Computed values

With r2SCAN+rVV10, we obtain for cubic La<sub>3</sub>Cu<sub>3</sub>Bi<sub>4</sub> [I-43d] a phonon entropy S<sub>ph</sub>(50 K) of 68 J/(mol K), a phonon entropy S<sub>ph</sub>(100 K) of 186 J/(mol K), a phonon entropy S<sub>ph</sub>(200 K) of 341 J/(mol K), a phonon entropy S<sub>ph</sub>(298 K) of 437 J/(mol K), a phonon entropy S<sub>ph</sub>(600 K) of 609 J/(mol K) and a phonon entropy S<sub>ph</sub>(1000 K) of 736 J/(mol K).
With DFT (r2SCAN), we obtain for tetragonal Tb<sub>2</sub>Cu<sub>2</sub>In [P4/mbm] an E<sub>hull</sub> of 0.0 meV per atom, a DOS at the Fermi level of 0.73 per eV per atom, a Sommerfeld parameter γ from the bare DOS at E<sub>F</sub> of 8.65 mJ/(mol K²) and a density ρ of 8.84 g cm⁻³.
With DFT (r2SCAN), we obtain for hexagonal CaAgGa [P-6m2] an E<sub>hull</sub> of 46 meV per atom, a crystal binding energy relative to isolated atoms of 3.02 eV atom⁻¹, a DOS at the Fermi level of 0.46 per eV per atom, a Sommerfeld parameter γ from the bare DOS at E<sub>F</sub> of 3.27 mJ/(mol K²) and a density ρ of 5.42 g cm⁻³.
Calculations on rhombohedral Ba<sub>7</sub>Pd(BO<sub>3</sub>)<sub>6</sub> [R-3] with DFT (r2SCAN) yield a phonon entropy S<sub>ph</sub>(50 K) of 77 J/(mol K), a phonon entropy S<sub>ph</sub>(100 K) of 224 J/(mol K), a phonon entropy S<sub>ph</sub>(200 K) of 483 J/(mol K), a phonon entropy S<sub>ph</sub>(298 K) of 688 J/(mol K), a phonon entropy S<sub>ph</sub>(600 K) of 1126 J/(mol K) and a phonon entropy S<sub>ph</sub>(1000 K) of 1501 J/(mol K).
Calculations on a (11-20) slab of rhombohedral TiCoAl<sub>2</sub> [R-3m] (thickness t = 4.1 Å) with PBEsol+DMFT yield an electronic specific-heat coefficient γ of 41.92 mJ/(mol K²).
With DFT (r2SCAN), we obtain for hexagonal Zr<sub>5</sub>NiPb<sub>3</sub> [P6<sub>3</sub>/mcm] an E<sub>hull</sub> of 0.0 meV per atom, a crystal binding energy relative to isolated atoms of 5.04 eV atom⁻¹, a DOS at the Fermi level of 0.84 per eV per atom, a Sommerfeld parameter γ from the bare DOS at E<sub>F</sub> of 17.82 mJ/(mol K²), a density ρ of 9.63 g cm⁻³ and a spin-orbit-corrected formation energy per atom of -0.429 eV atom⁻¹.
As measured, Sr (Fm-3m) has a linear thermal expansion coefficient of 22.5 10⁻⁶/K (298 K), a Grüneisen parameter of 0.9 and a heat capacity of 26.4 J/(mol K) (298 K). As measured, Sr (fcc, Fm-3m) has a linear thermal expansion coefficient of 22.5 10⁻⁶/K (293 K). Calculations on hcp Sr [P63/mmc] with PET-OMAD-S (machine-learned potential) yield a lowest zone-centre optic mode frequency (negative when imaginary) of 42.08 1/cm, a mean linear expansion coefficient α at room temperature of 23.18 ×10⁻⁶ K⁻¹, an α<sub>⊥c</sub>(300 K) of 24.29 ×10⁻⁶ K⁻¹, a c-axis coefficient of thermal expansion (CTE) at room temperature of 20.95 ×10⁻⁶ K⁻¹, a macroscopic Grüneisen parameter at room temperature of 1.036 and a C<sub>p</sub> at room temperature of 25.24 J/(mol K).
With DFT (r2SCAN), we obtain for orthorhombic Gd<sub>3</sub>NbO<sub>7</sub> [C222<sub>1</sub>] a phonon entropy S<sub>ph</sub>(50 K) of 21 J/(mol K), a phonon entropy S<sub>ph</sub>(100 K) of 70 J/(mol K), a phonon entropy S<sub>ph</sub>(200 K) of 168 J/(mol K), a phonon entropy S<sub>ph</sub>(298 K) of 250 J/(mol K), a phonon entropy S<sub>ph</sub>(600 K) of 419 J/(mol K) and a phonon entropy S<sub>ph</sub>(1000 K) of 554 J/(mol K).
With PET-MAD, harmonic, at constant volume, on a structure that the potential relaxed and DFT didn't, we obtain for Y2Mg2O5 [P-3m1] a harmonic heat capacity at 298 K by a learned potential of 173.7 J/(mol K).
Calculations on Ca6Pd5In [Immm] with DFT (r2SCAN) yield an E<sub>hull</sub> of 77 meV per atom, a crystal binding energy relative to isolated atoms of 3.56 eV atom⁻¹, a DOS at the Fermi level of 0.48 per eV per atom, a Sommerfeld parameter γ from the bare DOS at E<sub>F</sub> of 13.6 mJ/(mol K²) and a density ρ of 5.43 g cm⁻³.
Calculations on Ti2MnPd9 [P4/mmm] with DFT (r2SCAN) yield an E<sub>hull</sub> of 0.0 meV per atom, a crystal binding energy relative to isolated atoms of 4.70 eV atom⁻¹, a DOS at the Fermi level of 0.42 per eV per atom, a Sommerfeld parameter γ from the bare DOS at E<sub>F</sub> of 11.9 mJ/(mol K²) and a density ρ of 10.36 g cm⁻³.
Calculations on monoclinic YAlB<sub>2</sub>O<sub>6</sub> [C2/c] with r2SCAN, harmonic yield a r2SCAN ratio of the top to the bottom of the first phonon gap (1 if gapless) of 1, a vibrational zero-point energy at the r²SCAN level of 102.7 meV per atom and a vibrational contribution to the entropy at 298 K using the r²SCAN functional of 107 J/(mol K).
Calculations on orthorhombic Li<sub>2</sub>Sm<sub>2</sub>Ge<sub>3</sub> [Cmcm] with DFT (r2SCAN) yield an E<sub>hull</sub> of 0.0 meV per atom, a DOS at the Fermi level of 0.18 per eV per atom, a Sommerfeld parameter γ from the bare DOS at E<sub>F</sub> of 2.94 mJ/(mol K²) and a density ρ of 6.35 g cm⁻³.
With DFT (r2SCAN), we obtain for tetragonal Fe<sub>2</sub>Rh<sub>9</sub>Ir [P4/mmm] an E<sub>hull</sub> of 25 meV per atom, a crystal binding energy relative to isolated atoms of 5.52 eV atom⁻¹, a DOS at the Fermi level of 0.97 per eV per atom, a Sommerfeld parameter γ from the bare DOS at E<sub>F</sub> of 27.4 mJ/(mol K²), a density ρ of 12.51 g cm⁻³ and a spin-orbit-corrected formation energy per atom of -0.073 eV atom⁻¹.
With PBEsol+DMFT, we obtain for tetragonal RuWO<sub>5</sub> [I4mm] an electronic specific-heat coefficient γ of 38.647 mJ/(mol K²).
Calculations on triclinic CuC<sub>2</sub>NH<sub>2</sub>Br [P-1] with r2SCAN+rVV10 yield a phonon entropy S<sub>ph</sub>(50 K) of 23.8 J/(mol K), a phonon entropy S<sub>ph</sub>(100 K) of 56.0 J/(mol K), a phonon entropy S<sub>ph</sub>(200 K) of 102.9 J/(mol K), a phonon entropy S<sub>ph</sub>(298 K) of 136.5 J/(mol K), a phonon entropy S<sub>ph</sub>(600 K) of 211.4 J/(mol K) and a phonon entropy S<sub>ph</sub>(1000 K) of 281.4 J/(mol K).
Calculations on orthorhombic Sr<sub>2</sub>Pd<sub>3</sub>P<sub>3</sub> [Immm] with DFT (r2SCAN) yield an E<sub>hull</sub> of 0.0 meV per atom, a crystal binding energy relative to isolated atoms of 4.26 eV atom⁻¹, a DOS at the Fermi level of 0.26 per eV per atom, a Sommerfeld parameter γ from the bare DOS at E<sub>F</sub> of 4.88 mJ/(mol K²) and a density ρ of 6.37 g cm⁻³.
With PBEsol+DMFT, we obtain for an ultrathin sheet of monoclinic PtNb<sub>2</sub>S<sub>4</sub>Se<sub>2</sub> [C2/m] (layer count 1) an electronic specific-heat coefficient γ of 3.753 mJ/(mol K²).
With DFT (PBEsol), we obtain for tetragonal ordered Ge<sub>0.2</sub>Si<sub>0.8</sub>C [I-4m2] a lowest zone-centre optic mode frequency (negative when imaginary) of 183.5 1/cm, a mean linear expansion coefficient α at room temperature of 2.410 ×10⁻⁶ K⁻¹, a macroscopic Grüneisen parameter at room temperature of 0.695, a C<sub>p</sub> at room temperature of 28.60 J/(mol K) and a S at 298.15 K of 20.60 J/(mol K).
Calculations on monoclinic chromium niobate (CrNbO4) [P2/c] with a learned potential, harmonic, at constant volume, on a structure that the potential relaxed and DFT didn't yield a harmonic heat capacity at 298 K by a learned potential of 108.0 J/(mol K).
With DFT (r2SCAN), we obtain for Sm2Mn3Cu9P7 [P-6] an E<sub>hull</sub> of 0.0 meV per atom, a DOS at the Fermi level of 0.09 per eV per atom, a Sommerfeld parameter γ from the bare DOS at E<sub>F</sub> of 4.4 mJ/(mol K²), a density ρ of 6.91 g cm⁻³ and a total magnetic moment μ<sub>tot</sub> excluding 4f electrons of 4.81 μB per formula unit.
Calculations on YRh4Ag [F-43m] with DFT (r2SCAN) yield an E<sub>hull</sub> of 81 meV per atom, a crystal binding energy relative to isolated atoms of 5.11 eV atom⁻¹, a DOS at the Fermi level of 1.09 per eV per atom, a Sommerfeld parameter γ from the bare DOS at E<sub>F</sub> of 15.36 mJ/(mol K²) and a density ρ of 10.1 g cm⁻³.
With r2SCAN+rVV10, we obtain for CdZnTeSe [R3m] a phonon entropy S<sub>ph</sub>(50 K) of 30.4 J/(mol K), a phonon entropy S<sub>ph</sub>(100 K) of 71.2 J/(mol K), a phonon entropy S<sub>ph</sub>(200 K) of 129.6 J/(mol K), a phonon entropy S<sub>ph</sub>(298 K) of 167.2 J/(mol K), a phonon entropy S<sub>ph</sub>(600 K) of 235.6 J/(mol K) and a phonon entropy S<sub>ph</sub>(1000 K) of 286.4 J/(mol K).
With DFT (r2SCAN), we obtain for CsRb3Mg2Pb2 [Pm] a constant-volume heat capacity at 50 K of 137.6 J/(mol K), a constant-volume heat capacity at 100 K of 173.6 J/(mol K), a constant-volume heat capacity at 200 K of 191.2 J/(mol K), a constant-volume heat capacity at 298 K of 195.2 J/(mol K), a constant-volume heat capacity at 600 K of 198.4 J/(mol K) and a constant-volume heat capacity at 1000 K of 199.2 J/(mol K).